First-principles data

Within optB86b-vdW, NaSrSCl [P4/mmm, tetragonal] is found to have a magnetic moment of 0.00 μB per formula unit.

ZnCl2 [I-42d, tetragonal] was studied in r²SCAN+rVV10, where its total magnetic moment equals 0.00 μB/formula unit.

Co3Mn7O16 [Pm] was studied in r²SCAN+U, where its net moment per formula unit equals 18.00 μB.

V3In [P63/mmc, hexagonal] was studied in PBE, where its total spin moment per formula unit equals 0.00 μB.